Ta5W (space group C2/m); r²SCAN; ΔEf: -0.04 eV atom⁻¹
Pd2SeS3 (1 0 0) (space group P21), 11.5-Å-thick slab; r²SCAN; valence band maximum below the vacuum level: 4.98 eV